{"compound": "Sb₃SrZn₃", "space_group": "P6₃/m", "method": "r²SCAN+rVV10", "partial DOS of Sr 4d states at E_F per eV and Sr atom": 0.12, "partial DOS of Zn 3d states at E_F per eV and Zn atom": 0.021, "partial DOS of Sb 5s states at E_F per eV and Sb atom": 0.008, "partial DOS of Sb 5p states at E_F per eV and Sb atom": 0.69}
{"compound": "Al₃IrNiPtZr₃", "space_group": "P-6", "method": "r2SCAN", "partial DOS of Zr 4d states at E_F per eV and Zr atom": 0.49, "partial DOS of Ni 3d states at E_F per eV and Ni atom": 0.26, "partial DOS of Ir 5d states at E_F per eV and Ir atom": 0.30, "partial DOS of Pt 5d states at E_F per eV and Pt atom": 0.21, "partial DOS of Al 3p states at E_F per eV and Al atom": 0.27}
{"compound": "CrIn₂Te₄", "space_group": "P-3m1", "method": "r²SCAN+rVV10", "partial DOS of In 5s states at E_F per eV and In atom": 0.12, "partial DOS of In 5p states at E_F per eV and In atom": 0.056, "partial DOS of Cr 3d states at E_F per eV and Cr atom": 0.76, "partial DOS of Te 5s states at E_F per eV and Te atom": 0.027, "partial DOS of Te 5p states at E_F per eV and Te atom": 0.20}
{"compound": "Al₉Ge₂La₃", "space_group": "Immm", "method": "r2SCAN", "partial DOS of La 5d states at E_F per eV and La atom": 0.50, "partial DOS of La 4f states at E_F per eV and La atom": 0.14, "partial DOS of Al 3p states at E_F per eV and Al atom": 0.22, "partial DOS of Ge 4s states at E_F per eV and Ge atom": 0.099, "partial DOS of Ge 4p states at E_F per eV and Ge atom": 0.24}